Simulation summary

crystal, space group, system, method, remark, work function [eV], experimental value
Cu2InS2Se, Cc, "(0 0 1) face, outermost layer half a layer of Cu, subsurface In", r2SCAN meta-GGA, -, 5.1, -
MoNb7, P4/mmm, "(1 1 0) face, outermost layer MoNb7, subsurface MoNb7", r2SCAN meta-GGA, -, 4.5, -
Y2Rh2Zn, Immm, (001) surface, r2SCAN meta-GGA, -, 2.7, -
AlGaInMnTi4, Pmmm, (1 0 0) face, r2SCAN meta-GGA, -, 4.4, -
In3Ru, Pnma, "(1 0 0) face, t_film = 3.6 Å", HISS, -, 3.4, -
DyLiSn, P63mc, "(0001) face, outermost layer 3 Li, subsurface Sn", r2SCAN meta-GGA, -, 3.8, -
CaCuLaNi, Amm2, "(1 1 0) face, t_film = 7.1 Å", optPBE-vdW, -, 3.2, -
Au4Yb, I4/m, "(1 1 0) face, outermost layer Au, subsurface Au and Yb", r2SCAN meta-GGA, -, 5.0, -
Cu4MnSn, F-43m, (1 1 0) face, r2SCAN meta-GGA, -, 4.3, -
LiMg2Pd, Fm-3m, (2 1 0) face, r2SCAN meta-GGA, -, 3.4, -
AlC2TiW2, P63/mmc, "(10-10) face, outermost layer 0.5 Al (out of TiAl), subsurface W (out of WC), C (out of WC), TiAl0.5 (out of TiAl) and WC", r2SCAN meta-GGA, -, 4.0, -
SrPd2Zn3, P6/mmm, (21-31) surface, r2SCAN meta-GGA, -, 3.5, -
Sr2Te6Y3, C2/m, (0 0 1) face, r2SCAN+rVV10, -, 1.7, -
YbTl, Pm-3m, "(111) surface, ending in half a plane of Tl over Yb", r2SCAN meta-GGA, -, 3.5, -
Mo4O11, Pnma, "(1 0 0) face, outermost layer half a layer of O, subsurface MoO", r2SCAN meta-GGA, -, 6.1, -
C2Hf3Zr, R-3m, (0001) face, r2SCAN meta-GGA, -, 4.6, -
Ir2Mg2Sr, -, "film with its surfaces parallel to the (100) planes, thickness: approx. 11 Å, indexing: ordered cell, substitution: Rh for outermost Ir", r2SCAN meta-GGA, -, 3.7, -
PaPt3, P63/mmc, (10-13) face, r2SCAN meta-GGA, -, 4.5, -
Nb3B2, P4/mbm, "(100) surface, ending in Nb over B", r2SCAN meta-GGA, -, 3.8, Nb3B2 (P4/mbm): work function 3.37 eV (298 K)
Fe3Ni, Cmmm, (1 1 1) face, r2SCAN meta-GGA, -, 4.5, -
La3Cu2Sn2, Immm, "(101) surface, ending in half a plane of La over La and Sn", r2SCAN meta-GGA, -, 2.7, -
ErCuIn, P-62m, "(10-10) surface, ending in ErCuIn over In", r2SCAN meta-GGA, -, 4.0, -
Ga3Mg3Zn2, Pmmm, (1 1 2) face, r2SCAN meta-GGA, -, 3.9, -
Al3NiTi2, -, "film with its surfaces parallel to the (10-10) planes, thickness: approx. 9 Å, indexing: ordered cell, substitution: Pt for outermost Al", r2SCAN meta-GGA, doubtful, 4.1, -